We ran HSE06 on Hf2ZrW3N6 in P-62m and found that its density of states within about 0.4 eV of the Fermi energy is 0.102 states/eV per atom. When Co4Ni7Cu in P-3m1 is calculated with r2SCAN with spin–orbit coupling, the spin-only saturation magnetization μ₀M_s is 1.11 T. We ran r2SCAN+U on monoclinic Sr₂UPuO₆ in #14 and found that its energy above the ground-state hull is 0.0 meV atom⁻¹ and its D_calc is 7.83 g/cm3. When substitutional Tb on the In site in triclinic ZnIn₂Te₃Se in #1 (Wyckoff position 1a at (0.48, 0.52, 1.0), chemical potentials most favourable to the defect) is calculated with r2SCAN+rVV10 with HSE06 band edges, the defect formation energy E^f for a mid-gap Fermi level is 1.86 eV. We ran r2SCAN+U on Sr2CoTaO6 in Fm-3m and found that its strongest infrared line wavenumber is 600 cm-1, its IR intensity of the most intense mode is 6156 km/mol, its sum of IR intensities is 12033 km/mol and its max. polar LO freq. is 777 cm-1. When Cd3BeS3Se in P4/mmm is calculated with r2SCAN, the E_form is -0.49 eV per atom. When Rb2KAsO4 in I-42m is calculated with r2SCAN, the electron effective mass in the ab plane is 0.47 m_e and the conduction-band effective mass along c is 0.44 m_e. We ran r2SCAN on cubic MgZn₃Se₄ in #215 and found that its Kurtz–Perry effective second-harmonic generation coefficient d_KP is 13.3 pm/V, its largest nonlinear optical coefficient d with fundamental and second harmonic polarised in the same direction is 18.1 pm/V, its refr. index is 2.406 and its Miller's delta is 0.121 pm/V.